{"formula": "AgHgZn2", "sg": "Cmcm", "xc": "DFT-r2SCAN", "volume of the unit cell [Å³]": 269.4, "number of atoms in the cell": 16, "volume per atom [Å³]": 16.84}
{"formula": "Sc₂AlInSe₆", "sg": "Cm, no. 8", "xc": "rev-vdW-DF2", "volume of the unit cell [Å³]": 492.0, "number of formula units Z": 2}
{"formula": "Sn₂GeC", "sg": "P4̄m2, no. 115", "xc": "DFT (LDA)", "volume of the unit cell (4 atoms) [Å³]": 86.28}
{"formula": "KSrZnF₆", "sg": "Imma, no. 74", "xc": "DFT-r2SCAN", "volume of the unit cell (Z = 4) [Å³]": 568.8}